- Cm₂TeS₂ [P3̄m1, #164]: r2SCAN+rVV10 tellurium 5p band centre (filled states only, valence band top at zero) -1.66 eV, 3p orbital population per S atom (occupied states) 4.6, sulfur 3p band centre (filled states only, valence band top at zero) -2.57 eV
- K2 Pb1 S4 Zn2 [C2/m, #12]: r2SCAN+rVV10 zinc 3d band centre (filled states only, valence band top at zero) -6.96 eV, 3p orbital population per S atom (occupied states) 5.1, sulfur 3p band centre (filled states only, valence band top at zero) -2.58 eV